## ZnGeN2 (space group R-3m)
RPBE results
lowest optical phonon at the zone centre (negative if imaginary): 73.64 cm⁻¹

## Co2PdNb4Se12 (space group No. 12)
r2SCAN+rVV10 results
energy of formation: -0.79 eV per atom